r2SCAN+rVV10 gives Ag₂ScAlSe₄ (Pmn2₁) a volume of the unit cell of 409.4 Å³ and a number of formula units Z of 2.
DFT (PBEsol) gives Sr₃BSbO₃ (P6₃/mmc) a cell volume V (16 atoms) of 329.9 Å³ and a volume per atom of 20.62 Å³.
HSE12s predicts that tetragonal rutile VO₂ has a unit cell volume (6 atoms) of 57.62 Å³.
r2SCAN+U predicts that PbAcCu₂F₈ (I4̄) has a volume of the conventional unit cell (24 atoms) of 375.4 Å³.
DFT-LDA predicts that BaSiClF5 (I4mm) has a unit-cell volume of 327.6 Å³, a number of atoms in the cell of 16 and a volume per atom of 20.47 Å³.
HSE06 hybrid DFT gives Li₂CuN (Cmcm) a volume of the conventional unit cell (Z = 4) of 169.6 Å³.
SevenNet-l3i5 (machine-learned potential) gives Nb₂V₂GeSi (P4mm) a cell volume of 91.38 Å³ and a number of formula units Z of 1.
r2SCAN meta-GGA predicts that TaNb5C3 (R3) has a cell volume (hexagonal axes, 27 atoms) of 379.8 Å³.
r2SCAN meta-GGA gives In₄BAs₂PSb₂ (Cm) a cell volume V of 536.2 Å³ and a number of atoms in the cell of 20.
r2SCAN+rVV10 gives AlCl3 (R-3) a volume of the conventional unit cell (hexagonal axes) of 528.3 Å³ and a number of formula units Z of 6.
DFT (PBEsol) gives MgVFe₄ (F4̄3m) (remark: doubtful) a unit-cell volume (Z = 4) of 291.1 Å³.
r2SCAN-L gives ZnIn2SiN4 (I-42m) a conventional cell volume of 205.8 Å³, a number of formula units Z of 2 and a volume per atom of 12.86 Å³.